Simulation summary

| compound | space group | functional | result |
|---|---|---|---|
| titanium aluminum arsenide (TiAlAs2) | Pnma | r2SCAN+rVV10 | cell volume (Z = 4) 306.6 Å³ |
| LiSrSbS3 | P21/c | PBE | unit-cell volume (24 atoms) 600.2 Å³ |